SrMnNiAs2 [I-4m2, No. 119]; DFT (r2SCAN); shear modulus of elasticity: 27.5 GPa; elastic modulus (E): 71.6 GPa; Poisson's ratio ν: 0.30; density: 5.89 g cm⁻³; bulk modulus (K): 58.7 GPa; elastic anisotropy (universal index): 0.62